DFT results

crystal & space group & functional & result \\
\hline
monoclinic Tl3Ac2SbTe6 & C2/m & r²SCAN+rVV10 & number of electrons in occupied 6s states per Tl atom 1.9; thallium 6s band centre (filled states only, valence band top at zero) -4.78 eV; number of electrons in occupied 6p states per Tl atom 1.1; number of electrons in occupied 6d states per Ac atom 1.9; number of electrons in occupied 5f states per Ac atom 0.4; actinium 5f band centre (filled states only, valence band top at zero) -3.10 eV \\
monoclinic CaY2Co intermetallic & C2/m & DFT-r2SCAN & number of electrons in occupied 4d states per Y atom 2.2; barycentre of the filled part of the Y 4d band referenced to the Fermi energy -1.41 eV; number of electrons in occupied 3d states per Co atom 7.9; barycentre of the filled part of the Co 3d band referenced to the Fermi energy -1.88 eV \\
tetragonal lanthanum rhodium iridium phosphide La2Rh3IrP4 & P-4m2 & DFT-r2SCAN & number of electrons in occupied 5d states per La atom 2.3; barycentre of the filled part of the La 5d band referenced to the Fermi energy -3.15 eV; number of electrons in occupied 4f states per La atom 0.2; barycentre of the filled part of the La 4f band referenced to the Fermi energy -2.20 eV; number of electrons in occupied 4d states per Rh atom 8.2; barycentre of the filled part of the Rh 4d band referenced to the Fermi energy -3.40 eV \\
tetragonal lanthanum yttrium manganese silicide La3YMn4Si4 & P4mm & DFT-r2SCAN & number of electrons in occupied 5d states per La atom 2.3; barycentre of the filled part of the La 5d band referenced to the Fermi energy -2.05 eV; number of electrons in occupied 4f states per La atom 0.2; barycentre of the filled part of the La 4f band referenced to the Fermi energy -1.63 eV; number of electrons in occupied 4d states per Y atom 2.0; barycentre of the filled part of the Y 4d band referenced to the Fermi energy -2.14 eV \\
C6H9Cl3O & P21/c & r²SCAN+rVV10 & number of electrons in occupied 2p states per C atom 2.8; carbon 2p band centre (filled states only, valence band top at zero) -4.72 eV; number of electrons in occupied 1s states per H atom 0.7; hydrogen 1s band centre (filled states only, valence band top at zero) -4.98 eV; number of electrons in occupied 2p states per O atom 4.6; oxygen 2p band centre (filled states only, valence band top at zero) -3.30 eV \\
tetragonal YCuBC & P4/nmm & DFT-r2SCAN & number of electrons in occupied 4d states per Y atom 1.9; number of electrons in occupied 3d states per Cu atom 9.6; barycentre of the filled part of the Cu 3d band referenced to the Fermi energy -3.52 eV; number of electrons in occupied 2p states per B atom 2.7; number of electrons in occupied 2p states per C atom 3.3; barycentre of the filled part of the C 2p band referenced to the Fermi energy -3.15 eV \\
hexagonal thulium nickel boride Tm3Ni13B2 & P6/mmm & DFT-r2SCAN & number of electrons in occupied 5d states per Tm atom 2.3; barycentre of the filled part of the Tm 5d band referenced to the Fermi energy -3.00 eV; number of electrons in occupied 3d states per Ni atom 8.8; barycentre of the filled part of the Ni 3d band referenced to the Fermi energy -2.11 eV; number of electrons in occupied 2p states per B atom 2.7; barycentre of the filled part of the B 2p band referenced to the Fermi energy -4.58 eV \\
monoclinic Mn2ZnGa2 intermetallic & C2/m & DFT-r2SCAN & number of electrons in occupied 4p states per Ga atom 2.6; barycentre of the filled part of the Ga 4p band referenced to the Fermi energy -3.62 eV \\
monoclinic C26H30N4O9 & C2 & r²SCAN+rVV10 & number of electrons in occupied 2p states per N atom 2.6; nitrogen 2p band centre (filled states only, valence band top at zero) -5.83 eV \\
rhombohedral indium tin selenide In3Sn3Se8 & R-3m & r²SCAN+rVV10 & number of electrons in occupied 5s states per In atom 1.0; barycentre of the filled part of the In 5s band referenced to the Fermi energy -6.66 eV; number of electrons in occupied 5p states per In atom 1.6; number of electrons in occupied 5s states per Sn atom 1.8; barycentre of the filled part of the Sn 5s band referenced to the Fermi energy -5.94 eV; number of electrons in occupied 5p states per Sn atom 1.8 \\
C6H4N2S2 & P212121 & r²SCAN+rVV10 & number of electrons in occupied 2p states per C atom 2.7; carbon 2p band centre (filled states only, valence band top at zero) -5.36 eV; number of electrons in occupied 1s states per H atom 0.7; hydrogen 1s band centre (filled states only, valence band top at zero) -6.82 eV; number of electrons in occupied 2p states per N atom 3.5; nitrogen 2p band centre (filled states only, valence band top at zero) -3.82 eV \\
hexagonal cerium rhodium lead hydride CeRhPbH2 & P6_3/mmc & DFT-r2SCAN & number of electrons in occupied 5d states per Ce atom 1.9; barycentre of the filled part of the Ce 5d band referenced to the Fermi energy -2.94 eV; number of electrons in occupied 4f states per Ce atom 1.2; barycentre of the filled part of the Ce 4f band referenced to the Fermi energy -0.48 eV; number of electrons in occupied 4d states per Rh atom 8.4; barycentre of the filled part of the Rh 4d band referenced to the Fermi energy -2.60 eV \\
orthorhombic NbMo14Al intermetallic & Cmmm & DFT-r2SCAN & number of electrons in occupied 4d states per Nb atom 4.2; barycentre of the filled part of the Nb 4d band referenced to the Fermi energy -2.55 eV; number of electrons in occupied 4d states per Mo atom 5.2; barycentre of the filled part of the Mo 4d band referenced to the Fermi energy -2.75 eV; number of electrons in occupied 3p states per Al atom 2.3; barycentre of the filled part of the Al 3p band referenced to the Fermi energy -3.13 eV \\
Sr2SnSi & Amm2 & DFT-r2SCAN & number of electrons in occupied 5s states per Sn atom 1.6; barycentre of the filled part of the Sn 5s band referenced to the Fermi energy -7.63 eV; number of electrons in occupied 5p states per Sn atom 3.6; barycentre of the filled part of the Sn 5p band referenced to the Fermi energy -2.38 eV; number of electrons in occupied 3p states per Si atom 3.6; barycentre of the filled part of the Si 3p band referenced to the Fermi energy -2.26 eV \\
MgTa2Ir3 & P4/mmm & DFT-r2SCAN & number of electrons in occupied 5d states per Ta atom 3.9; barycentre of the filled part of the Ta 5d band referenced to the Fermi energy -3.41 eV; number of electrons in occupied 5d states per Ir atom 8.0; barycentre of the filled part of the Ir 5d band referenced to the Fermi energy -3.37 eV \\
Rb2Mo9S11 & R-3c & DFT-r2SCAN & number of electrons in occupied 4p states per Rb atom 6.0; barycentre of the filled part of the Rb 4p band referenced to the Fermi energy -11.22 eV; number of electrons in occupied 4d states per Mo atom 5.1; barycentre of the filled part of the Mo 4d band referenced to the Fermi energy -2.51 eV; number of electrons in occupied 3p states per S atom 4.5; barycentre of the filled part of the S 3p band referenced to the Fermi energy -3.58 eV \\
tetragonal barium titanium palladium arsenide BaTiPdAs2 & I-4m2 & DFT-r2SCAN & number of electrons in occupied 5p states per Ba atom 6.0; barium 5p band centre (filled states only, valence band top at zero) -14.28 eV; number of electrons in occupied 3d states per Ti atom 2.8; titanium 3d band centre (filled states only, valence band top at zero) -2.22 eV; number of electrons in occupied 4d states per Pd atom 9.3; palladium 4d band centre (filled states only, valence band top at zero) -3.42 eV \\
tetragonal gadolinium plutonium oxide GdPuO4 & I4_1/amd & r²SCAN+U & number of electrons in occupied 5d states per Gd atom 1.1; gadolinium 5d band centre (filled states only, valence band top at zero) -3.24 eV; number of electrons in occupied 4f states per Gd atom 7.1; gadolinium 4f band centre (filled states only, valence band top at zero) -2.49 eV; number of electrons in occupied 6d states per Pu atom 1.4; plutonium 6d band centre (filled states only, valence band top at zero) -3.85 eV \\
Pb5Ga3F19 & I4cm & DFT-r2SCAN & number of electrons in occupied 6s states per Pb atom 1.9; lead 6s band centre (filled states only, valence band top at zero) -4.26 eV; number of electrons in occupied 6p states per Pb atom 0.6; lead 6p band centre (filled states only, valence band top at zero) -3.22 eV; number of electrons in occupied 4s states per Ga atom 0.4; gallium 4s band centre (filled states only, valence band top at zero) -6.14 eV \\
La3O3(AsO4) & C2/m & DFT-r2SCAN & number of electrons in occupied 4p states per As atom 1.2; arsenic 4p band centre (filled states only, valence band top at zero) -4.62 eV; number of electrons in occupied 2p states per O atom 4.8; oxygen 2p band centre (filled states only, valence band top at zero) -1.63 eV \\
orthorhombic Lu3Pd2Ga9 intermetallic & Immm & DFT-r2SCAN & number of electrons in occupied 5d states per Lu atom 2.2; barycentre of the filled part of the Lu 5d band referenced to the Fermi energy -3.35 eV; number of electrons in occupied 4f states per Lu atom 14; barycentre of the filled part of the Lu 4f band referenced to the Fermi energy -5.69 eV; number of electrons in occupied 4d states per Pd atom 9.2; barycentre of the filled part of the Pd 4d band referenced to the Fermi energy -4.14 eV \\
orthorhombic VCr3Mn4 intermetallic & Pmmm & DFT-r2SCAN & number of electrons in occupied 3d states per V atom 4.0; barycentre of the filled part of the V 3d band referenced to the Fermi energy -2.01 eV; number of electrons in occupied 3d states per Cr atom 5.1; barycentre of the filled part of the Cr 3d band referenced to the Fermi energy -2.79 eV; number of electrons in occupied 3d states per Mn atom 5.6; barycentre of the filled part of the Mn 3d band referenced to the Fermi energy -3.41 eV \\
PbLaPaO2 & I4mm & DFT-r2SCAN & number of electrons in occupied 4f states per La atom 0.2; barycentre of the filled part of the La 4f band referenced to the Fermi energy -3.39 eV; number of electrons in occupied 6d states per Pa atom 1.8; barycentre of the filled part of the Pa 6d band referenced to the Fermi energy -4.85 eV; number of electrons in occupied 5f states per Pa atom 1.7; barycentre of the filled part of the Pa 5f band referenced to the Fermi energy -1.91 eV \\
monoclinic scandium copper silicide Sc2CuSi & P2_1/m & DFT-r2SCAN & number of electrons in occupied 3d states per Sc atom 1.9; barycentre of the filled part of the Sc 3d band referenced to the Fermi energy -1.80 eV; number of electrons in occupied 3d states per Cu atom 9.7; barycentre of the filled part of the Cu 3d band referenced to the Fermi energy -3.60 eV; number of electrons in occupied 3p states per Si atom 3.6; barycentre of the filled part of the Si 3p band referenced to the Fermi energy -2.71 eV \\
columbite-type CdV2O6 & - & DFT-r2SCAN & number of electrons in occupied 4d states per Cd atom 9.9; cadmium 4d band centre (filled states only, valence band top at zero) -6.15 eV; number of electrons in occupied 3d states per V atom 2.9; vanadium 3d band centre (filled states only, valence band top at zero) -3.21 eV; number of electrons in occupied 2p states per O atom 4.8; oxygen 2p band centre (filled states only, valence band top at zero) -2.31 eV \\
tetragonal rubidium neptunium sulfide Rb2NpS4 & I4/mmm & r²SCAN+rVV10 & number of electrons in occupied 4p states per Rb atom 6.0; rubidium 4p band centre (filled states only, valence band top at zero) -10.15 eV; number of electrons in occupied 6d states per Np atom 2.9; number of electrons in occupied 5f states per Np atom 4.0; neptunium 5f band centre (filled states only, valence band top at zero) -1.36 eV; number of electrons in occupied 3p states per S atom 4.5 \\
monoclinic MoNiRu intermetallic & P2_1/m & DFT-r2SCAN & number of electrons in occupied 4d states per Mo atom 5.2; barycentre of the filled part of the Mo 4d band referenced to the Fermi energy -2.81 eV; number of electrons in occupied 3d states per Ni atom 8.8; barycentre of the filled part of the Ni 3d band referenced to the Fermi energy -2.06 eV; number of electrons in occupied 4d states per Ru atom 7.2; barycentre of the filled part of the Ru 4d band referenced to the Fermi energy -2.99 eV \\
trigonal TlGeAsO6 & P312 & DFT-r2SCAN & number of electrons in occupied 4p states per Ge atom 0.9; germanium 4p band centre (filled states only, valence band top at zero) -4.21 eV; number of electrons in occupied 4s states per As atom 0.7; arsenic 4s band centre (filled states only, valence band top at zero) -9.23 eV; number of electrons in occupied 4p states per As atom 1.2; arsenic 4p band centre (filled states only, valence band top at zero) -4.98 eV \\
SOCl2 & P21/c & r²SCAN+rVV10 & number of electrons in occupied 3p states per S atom 2.4; sulfur 3p band centre (filled states only, valence band top at zero) -4.98 eV; number of electrons in occupied 3p states per Cl atom 5.2; chlorine 3p band centre (filled states only, valence band top at zero) -1.58 eV; number of electrons in occupied 2p states per O atom 4.7; oxygen 2p band centre (filled states only, valence band top at zero) -3.28 eV \\
orthorhombic cesium barium uranium oxide CsBa2UO5 & Immm & r²SCAN+U & number of electrons in occupied 5f states per U atom 2.6; uranium 5f band centre (filled states only, valence band top at zero) -1.51 eV; number of electrons in occupied 2p states per O atom 4.9; oxygen 2p band centre (filled states only, valence band top at zero) -2.63 eV \\
KBaYSi2O7 & P21/c & DFT-r2SCAN & number of electrons in occupied 3p states per K atom 6.0; potassium 3p band centre (filled states only, valence band top at zero) -11.71 eV; number of electrons in occupied 5p states per Ba atom 5.9; barium 5p band centre (filled states only, valence band top at zero) -10.29 eV; number of electrons in occupied 4d states per Y atom 1.2; yttrium 4d band centre (filled states only, valence band top at zero) -2.53 eV \\
monoclinic La5In2 intermetallic & C2/c & DFT-r2SCAN & number of electrons in occupied 5p states per In atom 2.1; barycentre of the filled part of the In 5p band referenced to the Fermi energy -1.31 eV \\